Computed values

IrCu2 [C2/m]
functional: r2SCAN meta-GGA
⟨q_Bader⟩(Ir): -0.27 e
⟨q_Bader⟩(Cu): 0.14 e

ZrCo3Al2 [P4/mmm]
functional: r2SCAN meta-GGA
⟨q_Bader⟩(Zr): 1.32 e
⟨q_Bader⟩(Co): -1.60 e
⟨q_Bader⟩(Al): 1.73 e